First-principles data

Within DFT (PBE), L12 TiZn$_3$ is found to have a conventional cell volume of 60.46 Å³, a number of formula units Z of 1 and a volume per atom of 15.11 Å³. Within r²SCAN+D3(BJ), monoclinic C$_5$H$_8$Cl$_8$V$_2$O$_5$ (space group P2$_1$/c) is found to have a conventional cell volume (112 atoms) of 1679 Å³. hexagonal boron trioxide (space group P$\bar{6}$) was studied in r²SCANh, where its conventional cell volume (Z = 7) equals 476.3 Å³ and its volume per atom equals 13.61 Å³. Within DFT (PBE), monoclinic ordered Cs$_{0.5}$Rb$_{1.5}$Se$_3$ (space group Cm) is found to have a conventional cell volume (20 atoms) of 731.6 Å³. monoclinic Mn$_2$RuBr$_7$ (space group C2/m) was studied in r²SCAN+U+rVV10, where its conventional cell volume (Z = 4) equals 1075 Å³ and its volume per atom equals 26.88 Å³. Within CHGNet 0.3.0+D3(BJ) (machine-learned potential), trigonal GaAlP$_2$ (space group P3m1) is found to have a conventional cell volume of 80.56 Å³ and a number of formula units Z of 1. Within r²SCAN+rVV10, triclinic yttrium(III) telluride (space group P$\bar{1}$) is found to have a conventional cell volume of 699.4 Å³ and a number of atoms in the cell of 20. Within PBE+D3(BJ), trigonal ZrTaS$_3$Te (space group P3m1) is found to have a conventional cell volume of 127.5 Å³, a number of formula units Z of 1 and a volume per atom of 21.25 Å³.